{"compound": "triclinic AgPd3AuSn", "space_group": "P1", "method": "PET-OMat-S (machine-learned potential)", "cell volume V (6 atoms) [Å³]": 102.1}
{"compound": "V4Au5", "space_group": "I4/mmm", "method": "PBE", "cell volume V (Z = 2) [Å³]": 290.3, "volume per atom [Å³]": 16.13}
{"compound": "tetragonal BaMnPdAs2", "space_group": "P4/mmm", "method": "PBE", "cell volume V [Å³]": 454.2, "number of formula units Z": 4}
{"compound": "hexagonal ThCuGa", "space_group": "P63/mmc", "method": "r2SCAN", "cell volume V (6 atoms) [Å³]": 126.5}
{"compound": "CuMnTeO6", "space_group": "Pc", "method": "r2SCAN+U", "cell volume V (Z = 2) [Å³]": 186.3, "volume per atom [Å³]": 10.35}
{"compound": "tetragonal LiNi2B2", "space_group": "I41/amd", "method": "r2SCAN", "cell volume V (20 atoms) [Å³]": 187.6}
{"compound": "orthorhombic Y4BSe3", "space_group": "Cmmm", "method": "r2SCAN", "cell volume V (Z = 2) [Å³]": 369.6, "volume per atom [Å³]": 23.10}
{"compound": "RbPt3B", "space_group": "P6/mmm", "method": "r2SCAN", "cell volume V (10 atoms) [Å³]": 164.4, "volume per atom [Å³]": 16.44}
{"compound": "NaCdIrH6", "space_group": "F-43m", "method": "r2SCAN+SOC", "cell volume V [Å³]": 335.5, "number of formula units Z": 4, "volume per atom [Å³]": 9.319}
{"compound": "hexagonal Ti6OsAs2", "space_group": "P-62m", "method": "r2SCAN", "cell volume V [Å³]": 145.7, "number of formula units Z": 1}
{"compound": "tetragonal MgGeS2", "space_group": "P4/mmm", "method": "vdW-DF-cx", "cell volume V (4 atoms) [Å³]": 76.23}
{"compound": "tetragonal BeHg3Te4", "space_group": "I-42m", "method": "r2SCAN", "cell volume V (16 atoms) [Å³]": 507.5}